compound	space group	system	functional	remark	result
BaMg2P2O8	R-3	-	r2SCAN+D4	-	volume 11.9 Å³ per atom
LiBa4AuO6	Cmcm	-	r2SCAN meta-GGA	-	volume 17.9 Å³ per atom
LaPS	Pnma	-	r2SCAN meta-GGA	-	shear modulus 43.5 GPa; Young's modulus 109 GPa; Poisson ratio 0.25; density 4.78 g/cm³; hydrostatic bulk modulus 73.2 GPa; universal anisotropy index 0.30
ZnInGaO4 (11-20)	R3m	ZnInGaO4-terminated, with ZnInGaO4 beneath	r2SCAN meta-GGA	-	surface energy 1.24 J/m²
CdHgZn5Te7	R3m	-	MACE-MPA-0+D3(BJ) (machine-learned potential)	-	bulk modulus 48 GPa
Fe2Ni	Immm	(010) biaxial strain, ε = +2%	GGA-PBEsol	-	density of states within about 0.2 eV of the Fermi level 0.843 states/eV per atom; mean Fermi velocity 3.067 10⁵ m/s; spin polarisation near the Fermi level -59.53 %; largest spin moment on one atom 2.607 μB; energy relative to the unstrained cell 2.693 meV/atom; mean in-plane stress, positive in tension 1.956 GPa
Pd3Ni3Ag2AuGa6	R3	-	TM	-	density of states within about 0.4 eV of the Fermi level 0.480 states/eV per atom
Bi2(SeO3)3	P21/c	O vacancy, site 4e at 0.06 0.05 0.43	r2SCAN with HSE06 band edges	further charges may be stable	unpaired electrons (charge +2) 0.00; unpaired electrons (charge +1) 1; unpaired electrons (charge 0) 0.00